DFT results

## beta-SrBr2 (Fm-3m)
r2SCAN+rVV10 results
theoretical density: 4.13 g/cm³
cohesive energy per atom: 4.03 eV atom⁻¹
experiment: SrBr2 (P4/n): cohesive energy = 3.83 eV per atom (heats of formation); SrBr2 (tetragonal, P4/n): density = 4.216 g/cm³ (298 K)